C7H13O8N (P1, #1) | r2SCAN+rVV10 | hole mass (at 18° from [1−10]) 6.1 m_e | hole mass (at 18° from the normal to the ab plane) 33 m_e
CsBeVSe3 (Cmcm) | r2SCAN+rVV10 | hole mass (along a) 0.41 m_e | hole mass (along c) 2.0 m_e | hole mass (along b) 16 m_e
Sr3BN3 (P4/mmm) | DFT (r2SCAN) | hole mass (in the ab plane) 0.56 m_e
ScZrMoO6 (P4_2nm, #102) | r2SCAN+U | hole mass (in the ab plane) 12 m_e | hole mass (along c) 12 m_e
Na2Ca3Br8 (C2/m, #12) | r2SCAN+rVV10 | hole mass (at 12° from the normal to the bc plane) 1.5 m_e | hole mass (along b) 7.8 m_e | hole mass (at 12° from c) 8.1 m_e
SrCu2F6 (C2/m, #12) | DFT (r2SCAN) | hole mass (at 12° from a) 17 m_e
Rb4KTl3Cl8 (R-3m, #166) | r2SCAN+rVV10 | hole mass (in the ab plane) 4.6 m_e | hole mass (along c) 5.3 m_e
CsYCo2Br8 (C2/m, #12) | r2SCAN+U+rVV10 | hole mass (at 10° from [101]) 3.6 m_e | hole mass (along b) 20 m_e | hole mass (at 16° from [10−1]) 26 m_e
Sr3Cu2Fe2O5Se2 (I4/mmm, #139) | DFT (r2SCAN) | hole mass (in the ab plane) 0.70 m_e
CuUO4 (P2_1/c, #14) | DFT (r2SCAN) | hole mass (at 8° from the normal to the bc plane) 2.3 m_e | hole mass (along b) 4.3 m_e | hole mass (at 8° from c) 18 m_e
C13H8ClF2NO (P-1) | r2SCAN+rVV10 | hole mass (at 2° from b) 1.9 m_e | hole mass (at 3° from the normal to the bc plane) 3.2 m_e
Ba2(C2HO4)2(C2O4)·2H2O (P2_1/c, #14) | r2SCAN+rVV10 | hole mass (at 14° from c) 4.5 m_e | hole mass (at 14° from the normal to the bc plane) 18 m_e